BaCaRhIn2 (P4/mmm)
functional: r²SCAN
remark: metallic, and in good metals electrons carry most of the heat
bulk over shear modulus: 2.07
longitudinal sound speed: 3.82 km/s
transverse sound speed: 2.07 km/s
mean sound speed: 2.31 km/s
Debye temperature: 223 K
minimum lattice thermal conductivity: 0.46 W/(m K)

Ni5Ga3Sn2 (Cmcm, No. 63)
functional: r²SCAN
remark: metallic, and in good metals electrons carry most of the heat
bulk over shear modulus: 2.11
longitudinal sound speed: 5.23 km/s
transverse sound speed: 2.82 km/s
mean sound speed: 3.15 km/s
Debye temperature: 388 K
minimum lattice thermal conductivity: 1.0 W/(m K)

C18H16MnN5O4 (P-1, No. 2)
functional: r2SCAN+rVV10
bulk over shear modulus: 2.11
longitudinal sound speed: 3.92 km/s
transverse sound speed: 2.11 km/s
mean sound speed: 2.36 km/s
Debye temperature: 333 K
minimum lattice thermal conductivity: 1.0 W/(m K)

La3Mg3PtAu2 (P-62m, No. 189)
functional: r²SCAN
remark: metallic, and in good metals electrons carry most of the heat
bulk over shear modulus: 3.31
longitudinal sound speed: 3.38 km/s
transverse sound speed: 1.57 km/s
mean sound speed: 1.77 km/s
Debye temperature: 181 K
minimum lattice thermal conductivity: 0.43 W/(m K)

C12H13N3O3 (P-1, No. 2)
functional: r2SCAN+rVV10
bulk over shear modulus: 3.00
longitudinal sound speed: 3.95 km/s
transverse sound speed: 1.90 km/s
mean sound speed: 2.13 km/s
Debye temperature: 308 K
minimum lattice thermal conductivity: 1.0 W/(m K)

Cr2NiB2 (Immm)
functional: r²SCAN
bulk over shear modulus: 1.23
longitudinal sound speed: 8.17 km/s
transverse sound speed: 5.10 km/s
mean sound speed: 5.62 km/s
Debye temperature: 802 K
minimum lattice thermal conductivity: 2.3 W/(m K)

Sr2RhN (P4/mmm)
functional: r2SCAN+rVV10
remark: metallic, and in good metals electrons carry most of the heat
bulk over shear modulus: 2.26
longitudinal sound speed: 4.68 km/s
transverse sound speed: 2.47 km/s
mean sound speed: 2.76 km/s
Debye temperature: 275 K
minimum lattice thermal conductivity: 0.60 W/(m K)

FeNbSe2 (P2_1/c, No. 14)
functional: r2SCAN+rVV10
remark: metallic, and in good metals electrons carry most of the heat
bulk over shear modulus: 2.03
longitudinal sound speed: 3.32 km/s
transverse sound speed: 1.81 km/s
mean sound speed: 2.02 km/s
Debye temperature: 220 K
minimum lattice thermal conductivity: 0.52 W/(m K)

LaTeCl (Pnma, No. 62)
functional: r2SCAN+rVV10
bulk over shear modulus: 1.99
longitudinal sound speed: 4.18 km/s
transverse sound speed: 2.29 km/s
mean sound speed: 2.56 km/s
Debye temperature: 250 K
minimum lattice thermal conductivity: 0.53 W/(m K)

SrPd2GeSi (P4/nmm, No. 129)
functional: r²SCAN
remark: metallic, and in good metals electrons carry most of the heat
bulk over shear modulus: 2.78
longitudinal sound speed: 4.62 km/s
transverse sound speed: 2.28 km/s
mean sound speed: 2.56 km/s
Debye temperature: 285 K
minimum lattice thermal conductivity: 0.71 W/(m K)

SrMgVF6 (P-31c, No. 163)
functional: r2SCAN+U
bulk over shear modulus: 2.61
longitudinal sound speed: 5.53 km/s
transverse sound speed: 2.79 km/s
mean sound speed: 3.12 km/s
Debye temperature: 384 K
minimum lattice thermal conductivity: 1.1 W/(m K)

Mn2Al3Si2 (Cm)
functional: r²SCAN
remark: metallic, and in good metals electrons carry most of the heat
bulk over shear modulus: 1.25
longitudinal sound speed: 7.61 km/s
transverse sound speed: 4.73 km/s
mean sound speed: 5.22 km/s
Debye temperature: 658 K
minimum lattice thermal conductivity: 1.7 W/(m K)

CoRuSi (Pnma, No. 62)
functional: r²SCAN
remark: metallic, and in good metals electrons carry most of the heat
bulk over shear modulus: 3.34
longitudinal sound speed: 6.11 km/s
transverse sound speed: 2.83 km/s
mean sound speed: 3.19 km/s
Debye temperature: 415 K
minimum lattice thermal conductivity: 1.3 W/(m K)

Ti3S (P4_2/n, No. 86)
functional: r²SCAN
remark: metallic, and in good metals electrons carry most of the heat
bulk over shear modulus: 1.90
longitudinal sound speed: 7.20 km/s
transverse sound speed: 4.00 km/s
mean sound speed: 4.46 km/s
Debye temperature: 539 K
minimum lattice thermal conductivity: 1.4 W/(m K)

TlFeO3 (Pnma, No. 62)
functional: r2SCAN+U
bulk over shear modulus: 2.51
longitudinal sound speed: 5.58 km/s
transverse sound speed: 2.85 km/s
mean sound speed: 3.19 km/s
Debye temperature: 421 K
minimum lattice thermal conductivity: 1.2 W/(m K)

La5AlS4 (I4/m, No. 87)
functional: r2SCAN+rVV10
remark: metallic, and in good metals electrons carry most of the heat
bulk over shear modulus: 1.85
longitudinal sound speed: 4.88 km/s
transverse sound speed: 2.73 km/s
mean sound speed: 3.04 km/s
Debye temperature: 303 K
minimum lattice thermal conductivity: 0.64 W/(m K)